Compound, Symmetry, Theory, Density ρ [g/cm³], Decomposition energy ΔEd (compound minus competing phases) [meV per atom]
silver scandium titanium selenide AgScTi₂Se₆, P-31m, r²SCAN+D4, 5.36, 17